DFT results

formula & symmetry & theory & result \\
\hline
Pb$_{11}$HgSn$_{4}$Te$_{16}$ & Cm & HSEsol & unit cell volume 2109 Å³; number of atoms in the cell 64 \\
Li$_{2}$SbNbO$_{6}$ & R3 & DFT-PBE & unit cell volume (hexagonal axes, 30 atoms) 321.6 Å³ \\
TiMoRh3Co3 & P-4m2 & r²SCAN-L & unit cell volume 102.9 Å³; number of formula units Z 1 \\
AuRhS2 & R-3m & DFT-HSE06 & unit cell volume (hexagonal axes, Z = 3) 226.6 Å³ \\
Hf2Ta3 & C2/m & DFT (LDA) & unit cell volume 185.0 Å³; number of formula units Z 2; volume per atom 18.50 Å³ \\
Zr$_{2}$TiN$_{3}$ & P$\bar{6}$2c & MACE-MPA-0 (machine-learned potential) & unit cell volume (12 atoms) 147.8 Å³ \\
Mn$_{2}$PtAl & Pnma & DFT-r2SCAN & unit cell volume (Z = 4) 229.3 Å³ \\
ZrSn2Se6 & R-3 & rVV10 & unit cell volume (hexagonal axes) 728.7 Å³; number of atoms in the cell 27 \\